Cd2PdRhH (P4/mmm, tetragonal) by r2SCAN meta-GGA → unit cell volume 70.25 Å³, number of formula units Z 1
Ca2Bi2SiO12P2 (P1, triclinic) by r2SCAN+rVV10 → unit cell volume 266.2 Å³, number of formula units Z 1, volume per atom 14.01 Å³
zincblende CuCl (F-43m, cubic) by GFN1-xTB (tight binding) → unit cell volume 167.1 Å³, number of formula units Z 4, volume per atom 20.89 Å³
Cu2SrSi2 (I4/mmm, tetragonal) by r2SCAN meta-GGA → unit cell volume 172.5 Å³, number of formula units Z 2
SnBaS2 (P21/c, monoclinic) by PET-OMAD-S (machine-learned potential) → unit cell volume 452.2 Å³, number of formula units Z 4
NaAuRe2O8 (I-4) by GGA-PBEsol → unit cell volume (Z = 2) 327.1 Å³
alpha-Mg3Bi2 (P-3m1) by revPBE+D3 → unit cell volume 132.7 Å³, number of formula units Z 1
VTi3Te8 (R-3m, rhombohedral) by r2SCAN+D3(BJ) → unit cell volume (hexagonal axes) 993.8 Å³, number of atoms in the cell 36
Cd3Mg2Se4Te (Imm2, orthorhombic) by r2SCAN meta-GGA → unit cell volume (20 atoms) 581.8 Å³
Au5Rb (P6/mmm, hexagonal) by DFT-LDA (remark: doubtful: the k-mesh, or the interpolation on it, may be too coarse) → unit cell volume 125.6 Å³, number of formula units Z 1, volume per atom 20.94 Å³
SrPtGe2Si (I4mm) by DFT-LDA → unit cell volume (Z = 2) 189.6 Å³
Cu2Au9Mn (P4/mmm, tetragonal) by r2SCAN meta-GGA → unit cell volume 197.5 Å³, number of formula units Z 1
MoW3Ta (Fmm2, orthorhombic) by PET-OMat-S (machine-learned potential) → unit cell volume (Z = 4) 328.9 Å³
MoNb6 (C2/m, monoclinic) by N12 → unit cell volume 242.9 Å³, number of atoms in the cell 14
Ca3B6O13H2 (P-1, triclinic) by r2SCAN meta-GGA → unit cell volume (48 atoms) 453.6 Å³
hcp Ru (P63/mmc, hexagonal) by GFN1-xTB (tight binding) → unit cell volume (2 atoms) 28.12 Å³, volume per atom 14.06 Å³
W2RbO6 (Fd-3m, cubic) by r2SCAN meta-GGA → unit cell volume (Z = 8) 1093 Å³, volume per atom 15.18 Å³
WZr4 (I4/m, tetragonal) by PET-OMat-S (machine-learned potential) → unit cell volume (10 atoms) 216.5 Å³
W4Ge3 (P4/mmm, tetragonal) by r2SCAN meta-GGA → unit cell volume (Z = 8) 855.1 Å³, volume per atom 15.27 Å³
MgZn3S4 (Pmn21) by SevenNet-0 (machine-learned potential) → unit cell volume (16 atoms) 335.0 Å³
Mg4SrBa (F-43m, cubic) by DFT-LDA → unit cell volume 723.3 Å³, number of formula units Z 4, volume per atom 30.14 Å³
SnY3Se2 (C2/c, monoclinic) by r2SCAN meta-GGA → unit cell volume (24 atoms) 628.8 Å³
KWN2 (I-42d) by r2SCAN meta-GGA → unit cell volume 293.3 Å³, number of formula units Z 4, volume per atom 18.33 Å³
SiBiS3 (P-31m, trigonal) by rVV10 → unit cell volume (Z = 2) 250.5 Å³, volume per atom 25.05 Å³